r2SCAN meta-GGA predicts that TiPdSi (No. 216) has a lowest optical phonon at the zone centre (negative if imaginary) of 262.9 cm⁻¹, a mean linear thermal expansion coefficient at 300 K of 7.138 10⁻⁶/K, a mean Grüneisen parameter at 300 K of 1.528, a heat capacity at constant pressure at 300 K of 67.50 J/(mol K) and an entropy at 298.15 K of 76.02 J/(mol K). r²SCAN, harmonic, at constant volume gives La4As3 (No. 220) a harmonic heat capacity at 298 K by r2SCAN of 170.1 J/(mol K). PBEsol+DMFT predicts that Rh3Co2 (No. 139) has an electronic heat capacity coefficient γ of 44.965 mJ/(mol K²). PBEsol+DMFT gives Hf3Zr2VN6 (No. 156) an electronic heat capacity coefficient γ of 24.22 mJ/(mol K²). r²SCAN, harmonic gives V3B2 (No. 127) a vibrational entropy at 298 K by r2SCAN of 67.5 J/(mol K), a highest phonon at Γ without the LO shift by r2SCAN of 772 cm⁻¹, a most imaginary phonon (negative, or 0 if there is none) by r2SCAN of 0 cm⁻¹, a lowest optical phonon at Γ (negative if imaginary) by r2SCAN of 239 cm⁻¹, a mean phonon frequency by r2SCAN of 421 cm⁻¹ and a zero-point energy by r2SCAN of 78.3 meV per atom. PET-OMat, harmonic, at constant volume, on a structure that the potential relaxed and DFT didn't predicts that Ag4RuO5 (No. 2) has a harmonic heat capacity at 298 K by a learned potential of 214 J/(mol K). r2SCAN meta-GGA gives Ta2Al3 (Fdd2) an energy above hull of 89 meV/atom, a cohesive energy of 5.59 eV/atom, a states at Fermi level of 0.52 per eV per atom, an unenhanced Sommerfeld coefficient of 6.10 mJ/(mol K²), a density of 9.19 g/cm³ and a formation energy with spin-orbit coupling of -0.258 eV/atom. In the lab, Ta2Al3 (phase not stated) shows a formation enthalpy of -94.6 kJ/mol (298 K, Knudsen effusion mass spectrometry). r2SCAN meta-GGA gives Ta5Nb2Mn (No. 55) an energy above hull of 69 meV/atom, a cohesive energy of 6.95 eV/atom, a states at Fermi level of 1.04 per eV per atom, an unenhanced Sommerfeld coefficient of 19.68 mJ/(mol K²), a density of 13.59 g/cm³ and a formation energy with spin-orbit coupling of 0.028 eV/atom. r2SCAN meta-GGA gives La3Co2Ga2N3 (No. 139) an energy above hull of 72 meV/atom, a cohesive energy of 5.07 eV/atom, a states at Fermi level of 0.39 per eV per atom, an unenhanced Sommerfeld coefficient of 9.2 mJ/(mol K²) and a density of 7.09 g/cm³. PBEsol+DMFT predicts that FePbGe (No. 46) has an electronic heat capacity coefficient γ of 64.89 mJ/(mol K²). a learned potential, quasi-harmonic to first order, at constant pressure, without any electrons' part, on a structure that the potential relaxed and DFT didn't predicts that Cd3Sc2Ge3S12 (No. 149) has a heat capacity at constant pressure at 300 K by a learned potential of 448 J/(mol K). r²SCAN, harmonic, at constant volume gives KAuO2 (Pmmm) a harmonic heat capacity at 298 K by r2SCAN of 82.0 J/(mol K). PBEsol+DMFT gives VSCl (No. 12) (-2.4% uniaxial strain along [010]) an electronic heat capacity coefficient γ of 11.043 mJ/(mol K²). r2SCAN meta-GGA gives SrPd4BiAs2 (P4/mmm) an energy above hull of 90 meV/atom, a cohesive energy of 3.85 eV/atom, a states at Fermi level of 0.43 per eV per atom, an unenhanced Sommerfeld coefficient of 8.08 mJ/(mol K²), a density of 8.85 g/cm³ and a formation energy with spin-orbit coupling of -0.549 eV/atom. r2SCAN meta-GGA predicts that Sc3Sn7 (Cmmm) has an energy above hull of 77 meV/atom, a cohesive energy of 3.84 eV/atom, a states at Fermi level of 0.37 per eV per atom, an unenhanced Sommerfeld coefficient of 8.8 mJ/(mol K²), a density of 6.70 g/cm³ and a formation energy with spin-orbit coupling of -0.348 eV/atom. r²SCAN+rVV10 predicts that Sc4SnBiTe2 (No. 10) has an energy above hull of 26 meV/atom, a cohesive energy of 4.56 eV/atom, a states at Fermi level of 0.30 per eV per atom, an unenhanced Sommerfeld coefficient of 5.76 mJ/(mol K²), a density of 6.16 g/cm³ and a formation energy with spin-orbit coupling of -1.069 eV/atom. r2SCAN meta-GGA gives Ag6GeO4(SO4) (No. 141) a vibrational entropy (50 K) of 69 J/(mol K), a vibrational entropy (100 K) of 178 J/(mol K), a vibrational entropy (200 K) of 338 J/(mol K), a vibrational entropy (298 K) of 454 J/(mol K), a vibrational entropy (600 K) of 694 J/(mol K) and a vibrational entropy (1000 K) of 888 J/(mol K). r²SCAN, harmonic, at constant volume gives Nb2ReB2 (No. 127) a harmonic heat capacity at 298 K by r2SCAN of 98.0 J/(mol K). r²SCAN+U predicts that Ag3CuRh2O6 (No. 12) has an energy above hull of 0.0 meV/atom, a states at Fermi level of 0.20 per eV per atom, an unenhanced Sommerfeld coefficient of 5.5 mJ/(mol K²) and a density of 7.67 g/cm³. r²SCAN+rVV10 gives Y9C4OI8 (No. 59) an energy above hull of 0.0 meV/atom, a cohesive energy of 5.27 eV/atom, a states at Fermi level of 0.23 per eV per atom, an unenhanced Sommerfeld coefficient of 11.9 mJ/(mol K²), a density of 5.18 g/cm³ and a formation energy with spin-orbit coupling of -1.422 eV/atom. r²SCAN+rVV10 predicts that glassy CaO–SiO2 (50 mol% CaO, 50 mol% SiO2) (remark: a learned potential made the glass) has a vibrational entropy at 300 K of 2.09 k_B per atom and a zero-point energy of 84.6 meV/atom. PBEsol+DMFT predicts that RuPtNi2Ge2 (P4mm) has an electronic heat capacity coefficient γ of 15.384 mJ/(mol K²). r2SCAN meta-GGA gives Hf2AlSi2 (No. 71) an energy above hull of 15 meV/atom, a cohesive energy of 5.80 eV/atom, a states at Fermi level of 0.39 per eV per atom, an unenhanced Sommerfeld coefficient of 4.60 mJ/(mol K²), a density of 8.81 g/cm³ and a formation energy with spin-orbit coupling of -0.674 eV/atom. r2SCAN meta-GGA predicts that Y3Co7Al2 (No. 166) has an energy above hull of 37 meV/atom, a cohesive energy of 4.62 eV/atom, a states at Fermi level of 0.62 per eV per atom, an unenhanced Sommerfeld coefficient of 17.6 mJ/(mol K²) and a density of 6.69 g/cm³.